Simulation summary

crystal & symmetry & case & functional & remark & result \\
\hline
Au3NbTe4 & P-43m & Ti on Nb's site & r2SCAN+rVV10 with HSE06 band edges & - & (0/-) acceptor level above the valence band 0.05 eV; (0/-) acceptor level below the conduction band 1.52 eV \\
lithium hexafluoroarsenate(V) & #148 & As-on-Li antisite & r2SCAN with HSE06 band edges & further charges may be stable & (2+/0) transition level above the valence band 4.69 eV; (2+/0) transition level below the conduction band 3.68 eV; (0/-) acceptor level above the valence band 6.06 eV; (0/-) acceptor level below the conduction band 2.32 eV; (-/2-) double acceptor level above the valence band 6.32 eV; (-/2-) double acceptor level below the conduction band 2.05 eV \\
tantalum(V) oxide & #8 & Mo substituting for Ta, Wyckoff position 2a (0.48, 0, 0.45) & r2SCAN with HSE06 band edges & further charges may be stable & (+/0) donor level above the valence band 3.06 eV; (+/0) donor level below the conduction band 1.58 eV; (0/2-) transition level above the valence band 3.53 eV; (0/2-) transition level below the conduction band 1.10 eV; (2-/3-) triple acceptor level above the valence band 4.06 eV; (2-/3-) triple acceptor level below the conduction band 0.58 eV \\
C$_2$H$_{10}$N$_2$O$_6$P$_2$Zn$_2$ & #14 & vacant H site, 4e Wyckoff site, (x, y, z) = (0.14, 0.58, 0.93) & r2SCAN+rVV10 with HSE06 band edges & further charges may be stable & (+/0) donor level above the valence band 2.79 eV; (+/0) donor level below the conduction band 4.30 eV; (0/-) acceptor level above the valence band 5.12 eV; (0/-) acceptor level below the conduction band 1.98 eV \\